{"compound": "Ta2Nb3V2B4C4", "space_group": "Immm", "method": "DFT-r2SCAN", "mean linear thermal expansion coefficient at 300 K within the full quasi-harmonic approximation (r2SCAN) [×10⁻⁶ K⁻¹]": 5.4, "percentage of the positive CTE contribution offset by negative-Grüneisen modes at 300 K (r2SCAN) [%]": 0.00}